DFT results

crystalline WZrC2 in contact with a-HfO2, with 2 interfacial O atoms per nm² by r2SCAN with HSE06 band edges (remark: a learned potential made the glass; doubtful) → hole barrier 3.104 eV
Ca2La2CuSb4S12 [P1, #1] by DFT-r2SCAN → formation energy -1.17 eV/atom
NaLi4Pa3Se8 [R-3m, #166] by DFT-r2SCAN → states at the Fermi level per eV per atom of its element (Pa 6d) 0.57, states at the Fermi level per eV per atom of its element (Pa 5f) 1.41, states at the Fermi level per eV per atom of its element (Se 4p) 0.049
GaAs3Se2 [Pm] by DFT-r2SCAN → net magnetic moment 0.00 μB/atom
Sr5GeP2 [Cmcm, #63], spin polarisation off by DFT-r2SCAN → calculated band gap 0.00 eV
Sr2Zn2As3 [C2/m] by r2SCAN with spin–orbit coupling (remark: The undoped crystal's own electrons and holes change the coefficient by 10 μV/K or more up to 10¹⁹ per cm³ at 600 K and up to 10¹⁹ at 900 K, and the second set's often at heavier doping and lower temperature too. Those values hang on the gap, and on giving electrons and holes the same relaxation time. r2SCAN usually makes a gap too narrow. HSE06 gives these bands a gap of 0.65 eV) → undoped conductivity over relaxation time (third, 300 K) 0.00082 ×10¹⁸ per Ω m s, undoped conductivity over relaxation time (third, 600 K) 0.048 ×10¹⁸ per Ω m s, undoped conductivity over relaxation time (third, 900 K) 0.21 ×10¹⁸ per Ω m s
RbNaCdCl4 [P2_1/m, #11] by r2SCAN+rVV10 → hole mass (along b) 0.55 m_e, hole mass (at 10° from [101]) 41 m_e
SrNi3(CO3)4 [R32, #155] by r2SCAN+U and HSE06 (remark: signs depend on the cell's orientation) → piezoelectric strain coefficient (d11) 7.7 pC/N, piezoelectric strain coefficient (d14) -14.2 pC/N
NaV2Br8 [C2/m] by r2SCAN+U+rVV10 → nearest neighbours (V–Br) 2.31 Å, nearest neighbours (Na–Br) 2.94 Å
Ti2TaPbC2Sb [P2_1/m, #11] by DFT-r2SCAN → density 8.66 g/cm³, cohesive energy 6.08 eV/atom, states at Fermi level 0.269 per eV per atom
AuSb [P6_3/mmc, #194] by DFT-r2SCAN → states at the Fermi level 0.42 per eV per atom
Zr3GaC [Cmcm] by DFT-HSE06 → calculated band gap 0.00 eV
Cu2SO4 [P2/c, #13] by LDA+U → hole mass (harmonic mean over directions) 1.611 m_e
Rb2Pa2S5 [Cmce, #64] by r2SCAN+rVV10 shifted to the HSE06 gap → refractive index at 589 nm (along a) 2.46, refractive index at 589 nm (along b) 2.13, refractive index at 589 nm (along c) 2.13
La6WO12 [R-3], Cl on O's site, site 18f at 0.04 0.86 0.89, in the growth that favours it most by r2SCAN with HSE06 band edges → formation energy with Fermi level at valence band top (charge +1) -1.50 eV, formation energy with Fermi level at valence band top (charge 0) 2.17 eV
2H-AgGaO2 [P6_3/mmc, #194] by DFT-r2SCAN → electrons per atom (filled shells, O 2p) 5.0, band centre from the valence band top (filled shells, O 2p) -3.58 eV
NaMgN [R3m, #160] by r2SCAN+rVV10 → shear modulus 39 GPa, Young's modulus 96 GPa
La3Pd4Si4 [Immm, #71] by DFT-r2SCAN → plasma energy 3.5 eV, root mean square Fermi speed 0.37 ×10⁶ m/s, coupling weighted logarithmic mean phonon energy 13 meV, coupling weighted root mean square phonon energy 18 meV, lambda times mean square phonon energy 240 meV², phonon energy below which half of lambda lies 12 meV
monoclinic ZrO2 [P21/c], C on O's site next to interstitial F by DFT-HSE06 (remark: C_O–F_i(+4) can rearrange into a lower defect; C_O–F_i can rearrange into a lower defect; C_O(+6) may not be converged; F_i(+1) can rearrange into a lower defect; F_i can rearrange into a lower defect) → binding energy (positive if they attract) (Fermi level at the host's own trapped hole's level) -1.87 eV
CsB3O5 [P2_12_12_1, #19], electron carriers by r2SCAN with spin–orbit coupling → highest power factor over relaxation time (300 K) 3.1 ×10¹⁰ W/(m K² s), highest power factor over relaxation time (600 K) 8.3 ×10¹⁰ W/(m K² s), highest power factor over relaxation time (900 K) 15 ×10¹⁰ W/(m K² s)
LaB2O4F [Pbca] by DFT-r2SCAN → electronic permittivity 2.95, ionic permittivity 7.09, refractive index 1.72, birefringence 0.108, reflectance below the gap 0.070, electronic polarisability 8.99 Å³ per formula unit
Nb2Fe3Co [R-3m, #166] by DFT-r2SCAN → log moment slope with log volume 1.23, hydrostatic bulk modulus 177 GPa
InGa4P3Bi2 [R3m, #160] by MACE-MPA-0 (machine-learned potential) → lowest optical phonon at the zone centre (negative if imaginary) 24.97 cm⁻¹
In2MoO4(TeO3)2 [P21/c] by r2SCAN+rVV10 shifted to the HSE06 gap → refractive index at 589 nm (at 62° from a) 2.14, refractive index at 589 nm (along b) 2.27, refractive index at 589 nm (at 20° from c) 2.31